Task: estimate the r2SCAN meta-GGA result for RhNiCs2S4 (P2/c).
Answer: electronic DOS in a window of about ±0.4 eV centered on the Fermi energy 0.283 states/eV per atom, spin polarisation of the electronic states near the Fermi level 91.56 % and maximum local spin moment 0.953 μB

Q: What does DFT (PBEsol) give for Hf substituting for Ca in Y3Ca (P6_3/mmc) (1 in 6)?
A: The electronic DOS in a window of about ±0.4 eV centered on the Fermi energy is 1.661 states/eV per atom.

Task: estimate the vdW-DF3-opt2 result for Nb2V9 (C2/m) (at 6 GPa).
Answer: electronic DOS in a window of about ±0.4 eV centered on the Fermi energy 1.556 states/eV per atom

Task: estimate the r2SCAN meta-GGA result for Zn2Ag4Ba2SiGe (Pmm2) (1 + 1 superlattice).
Answer: electronic DOS in a window of about ±0.4 eV centered on the Fermi energy 0.316 states/eV per atom

Task: estimate the r2SCAN meta-GGA result for Co6Al5Si (Cmmm).
Answer: electronic DOS in a window of about ±0.4 eV centered on the Fermi energy 0.390 states/eV per atom, spin polarisation of the electronic states near the Fermi level 54.08 % and maximum local spin moment 0.475 μB

Task: estimate the vdW-DF2 result for PbAgNi2 (I4/mmm).
Answer: electronic DOS in a window of about ±0.4 eV centered on the Fermi energy 0.631 states/eV per atom

Q: What does HSE06 hybrid DFT give for Al3N2As (P3m1)?
A: The electronic DOS in a window of about ±0.4 eV centered on the Fermi energy is 0.067 states/eV per atom.

Task: estimate the r2SCAN meta-GGA result for FePt3Pd8 (P2/m) (on the lattice of FePt3Ni8).
Answer: electronic DOS in a window of about ±0.4 eV centered on the Fermi energy 0.919 states/eV per atom, spin polarisation of the electronic states near the Fermi level -12.21 % and maximum local spin moment 3.237 μB

Q: What does AM05 give for Mg4Au3In (R-3m)?
A: The electronic DOS in a window of about ±0.4 eV centered on the Fermi energy is 0.284 states/eV per atom.

Task: estimate the HISS result for the neutral Al vacancy in Al2V5C3 (R-3m) (40-atom cell).
Answer: electronic DOS in a window of about ±0.4 eV centered on the Fermi energy 0.401 states/eV per atom

Task: estimate the DFT (PBEsol) result for PbSnGe2 (Cc).
Answer: electronic DOS in a window of about ±0.4 eV centered on the Fermi energy 0.149 states/eV per atom and total energy with respect to the Pmc21-ordered phase 1.647 meV atom⁻¹

Task: estimate the HSE06 hybrid DFT result for Zn substituting for Ga in GaIr3Y2 (R-3m) (1 in 4).
Answer: electronic DOS in a window of about ±0.4 eV centered on the Fermi energy 0.455 states/eV per atom

Q: What does DFT (PBEsol) give for CdCaGe (P4/nmm)?
A: The electronic DOS in a window of about ±0.4 eV centered on the Fermi energy is 0.270 states/eV per atom.

Q: What does r²SCAN+SOC give for Ba substituting for Sr in Pd6Sr2BSi (R-3m) (1 in 8)?
A: The electronic DOS in a window of about ±0.4 eV centered on the Fermi energy is 0.396 states/eV per atom.

Task: estimate the r2SCAN meta-GGA result for a neutral Ge interstitial in Sr2Au4ZnGe3 (P-4m2) (30-atom cell).
Answer: electronic DOS in a window of about ±0.4 eV centered on the Fermi energy 0.344 states/eV per atom

Q: What does r2SCAN meta-GGA give for Cu7Ni5 (P3m1) (at 1.5 GPa)?
A: The electronic DOS in a window of about ±0.4 eV centered on the Fermi energy is 0.725 states/eV per atom, the spin polarisation of the electronic states near the Fermi level is -38.74 % and the maximum local spin moment is 0.662 μB.